Simulation summary

Au₂Hf₃C₂ in R-3m, (0001) surface plane
functional: r2SCAN meta-GGA
remark: on (0001), O next to Au, H to Au and Hf
r2SCAN dissociative adsorption energy of H₂O (adjacent fragments): 0.61 eV